Calculated properties

r2SCAN+rVV10 shifted to the HSE06 gap predicts that rhombohedral Li4Tb3ErTe8 (space group R-3m) has a long-wavelength index of refraction of 2.78, an ion-clamped dielectric constant of 7.73, a real part of the complex refractive index at 589 nm of 3.18, a long-wavelength birefringence of 0.136, a birefringence (λ = 589 nm) of 0.273 and a direct absorption onset at α = 1 μm⁻¹ of 2.77 eV.
r²SCAN predicts that triclinic La3IrAg (space group P-1) has a La 5d projected DOS at the Fermi level (states/eV per La atom) of 1.03, a La 4f projected DOS at the Fermi level (states/eV per La atom) of 0.10, an Ir 5d projected DOS at the Fermi level (states/eV per Ir atom) of 0.18 and an Ag 4d projected DOS at the Fermi level (states/eV per Ag atom) of 0.054.
r2SCAN+U gives monoclinic InMoO4 (space group C2/c) (evaluated at temperature T = 300 K) a median mean free path Λ of thermal energy carriers of 18 nm, a median group speed of heat-conducting phonon modes of 2.9 km s⁻¹ and a median relaxation time of heat-carrying phonons of 5.8 ps.
r2SCAN+rVV10 gives tetragonal Cs2Hg2GeBr4 (space group I4/mmm) a Ge 4p orbital occupancy per atom of 2.1, a Br 4p orbital occupancy per atom of 5.6 and an occupied Br 4p band center relative to the valence band maximum of -2.74 eV.
r²SCAN gives Yb2Co17 (space group P63/mmc) a μ_0M_s of 1.47 T and a spin polarization at EF of -73 %. Experimentally, it has a saturation magnetisation of 1.35 T (Th2Ni17 type, 298 K).
HSE06+D3 gives orthorhombic Li2SnSeS2 (space group Cmc21) a calculated band gap Eg of 3.24 eV.
r2SCAN+rVV10 predicts that a film of hexagonal Tc(0001) on monoclinic GaTe(20-1) (remark: this method failed a lab check: work of separation) has an ideal work of separation (W_sep) of 1.08 J/m².
r2SCAN+rVV10 gives a film of fcc Au(100) on orthorhombic GaO2H(100) (remark: this method failed a lab check: work of separation) an ideal work of separation (W_sep) of 0.494 J/m².
r2SCAN+rVV10 predicts that a (100)-oriented surface of cubic Pb3SnTe4 (space group Pm-3m) (PbSnTe2-terminated, with Pb2Te2 beneath, from the bulk band edges) has an E_vac − E_VBM of 4.02 eV.
PBEsol+DMFT at 600 K with a fixed double counting predicts that cubic TiMn (space group Pm-3m) has a minimum of the magnetic-ion character at the VBM and at the CBM (DMFT, 0 if gapless or if the gap is set by a wide band) of 0.00 % and an average long-lived magnetic moment of the Mn atoms from DMFT of 0.65 μB.
r²SCAN gives Mg2PdIn (space group P4/mmm) a shear modulus μ of 29.3 GPa, a Young's modulus of 76.4 GPa, a Poisson's ratio ν of 0.30, a volumetric mass density of 5.90 g/cm3, a K of 64.8 GPa and a Ranganathan–Ostoja-Starzewski anisotropy index of 1.7.
r2SCAN+rVV10 gives monoclinic CsPdS (space group C2/m) a mean net atomic charge of Cs from Bader analysis of 0.77 e, a mean net atomic charge of Pd from Bader analysis of 0.04 e and a mean net atomic charge of S from Bader analysis of -0.81 e.
HSE06 + spin-orbit coupling gives tetragonal Zr2Ni2InSb (space group I-42d) an intrinsic electrical conductivity divided by the relaxation time at 300 K of 7.1e-05 ×10¹⁸ per Ω m s, an intrinsic electrical conductivity divided by the relaxation time at 600 K of 0.061 ×10¹⁸ per Ω m s and an intrinsic electrical conductivity divided by the relaxation time at 900 K of 0.72 ×10¹⁸ per Ω m s.
r²SCAN predicts that the (10-10) surface of Pt3In2 (space group P63/mmc) (ending in Pt2In3 over 4 Pt) has an outward displacement of the outermost Pt atoms relative to the slab centre of -0.18 Å and an outward displacement of the outermost In atoms relative to the slab centre of -0.08 Å.
r²SCAN gives cubic MgCu4Bi (space group F-43m) a bare plasma frequency ωpl of 5.25 eV, a square root of the mean-square Fermi velocity of 7.54 ×10⁵ m/s and a bulk resistivity × electron mean free path of 14.2 ×10⁻¹⁶ Ω m².
r²SCAN gives monoclinic Mg2Ge2As3P (space group C2) a density of states effective mass for electrons of 0.21 mₑ, an electron effective density of states (Nc) at 300 K of 2.4e+18 cm^-3, an energy offset of the second conduction band from the first of 0.05 eV, a hole eff. mass of 0.40 mₑ, a density of states effective mass of holes of 0.41 mₑ and an effective density of states in the valence band at 300 K of 6.7e+18 cm^-3.
r²SCAN gives Ho3CuSiS7 (space group P63) a conduction-band Fröhlich electron–phonon coupling constant of 1.45, a polaron binding energy for electrons of 46 meV, a conduction-band polaron mass of 0.94 mₑ, a Frohlich coupling strength for holes of 1.89, a polaron binding energy for holes of 60 meV and a hole polaron effective mass of 1.6 mₑ.
MS2 predicts that KNa2Au3BiSb (space group R3m) (remark: doubtful: it includes the strain energy of another functional's geometry) has an E_form of -0.34 eV atom⁻¹.
r²SCAN gives CrPaS4 (space group C2/c) a depth of the opposite-spin VBM below the overall VBM of 0.33 eV and an onset of opposite-spin states above the bottom of the conduction band of 0.14 eV.
r2SCAN with HSE06 band edges predicts that the v_{Cd} defect in orthorhombic CdBe2Se3 (space group Fdd2) (remark: further charges may be stable) has an E(+2/0) - E_VBM of 0.30 eV, an E_CBM - E(+2/0) of 3.04 eV, an E(−1/−2) - E_VBM of 1.22 eV and an E_CBM - E(−1/−2) of 2.12 eV.
r2SCAN shifted to the HSE06 gap gives orthorhombic GdCmZr2O7 (space group Imma) a direct absorption onset at α = 1 μm⁻¹ of 4.81 eV, a calculated absorption threshold measured from the band-gap energy of 0.61 eV, a direct absorption onset at α = 10 μm⁻¹ of 5.91 eV, a direct absorption coefficient at 589 nm of 0.00 per μm and a photovoltaic efficiency limit of a 0.5 μm film from direct optical transitions of 0.0 %.
r2SCAN with HSE06's shift predicts that a-Si:H (35 at.% H, mass density 1.802 g cm⁻³) (remark: a learned potential made the glass; this method failed a lab check: refractive index) has a RI at 633 nm of 3.195.
SevenNet-0 (machine-learned potential) predicts that trigonal MgZn5Te6 (space group P3m1) has a K0 of 42 GPa.
r2SCAN with HSE06 band edges predicts that Mg on Cu's site in Cu2In2SeS3 (space group C2) (in the growth that favours it most) has an energy of formation for net charge +1 with the electron chemical potential at the VBM of -0.35 eV and an energy of formation for net charge 0 with the electron chemical potential at the VBM of 0.73 eV.